r2SCAN+U gives MgFeIrO6 in P-31c a ⟨ωph⟩ of 380 cm⁻¹, a Debye characteristic temperature from the first moment of the phonon spectrum of 729 K, a largest phonon band gap of 26 cm⁻¹, a zero-point vibrational energy of 70.7 meV per atom and a cv at 298 K of 0.454 J/g·K.
r²SCAN predicts that Y2Cu2O5 in C2/m has an ω_max of 695 cm⁻¹, a highest zone-center longitudinal optical phonon frequency of 695 cm⁻¹, a ⟨ωph⟩ of 309 cm⁻¹, a Debye characteristic temperature from the first moment of the phonon spectrum of 594 K, a largest phonon band gap of 7 cm⁻¹ and a zero-point vibrational energy of 57.5 meV per atom.
r²SCAN predicts that V3Rh3Pt2 in Pmmm has an elastic stiffness C44 of 202 GPa, an elastic stiffness C55 of 156 GPa and an elastic stiffness C66 of 165 GPa.
r²SCAN gives the (302) surface plane of Cs3Zn3As2P in Cmcm a surface energy per unit area of 0.34 J/m².
r2SCAN shifted to the HSE06 gap predicts that CaMnPH in P4/nmm has a calculated excess of the optical onset over the energy gap of 0.29 eV, a threshold energy for direct absorption of 10 per micrometer of 2.10 eV, an α at 589 nm (direct transitions only) of 10 per μm and a theoretical maximum power conversion efficiency of a 0.5 μm thick solar cell from direct absorption of 23.6 %.
r2SCAN+U gives LiCu3HfTiO6 in C2 a cell volume per atom of 12.0 Å³ per atom.
HISS gives a neutral Ti vacancy in TiCuAl in I4mm (27-atom cell) an electronic DOS in a window of about ±0.4 eV centered on the Fermi energy of 0.409 states/eV per atom.
r²SCAN predicts that Li2CuCl4 (dilithium tetrachlorocuprate) in C2/m has a ΔHf of -1.50 eV per atom.
r2SCAN+rVV10 gives the (001) surface plane of HgCd3Te4 in P-4m2 (outermost layer a half-occupied layer of Hg, subsurface Te) a mean tensile surface stress (τ11 + τ22)/2 of 0.2 N/m.
r²SCAN predicts that MgZn2WN4 in I-42m has a cell volume per atom of 12.4 Å³ per atom.
r²SCAN gives amorphous Co–Hf–B (75 at.% Co, 7 at.% Hf and 18 at.% B) (remark: a learned potential made the glass) a mass per unit volume of 9.272 g/cm^3 and a ΔE_form of -0.040 eV per atom.
r²SCAN gives Ag7Au4Sb in C2/m a cell volume per atom of 18.0 Å³ per atom.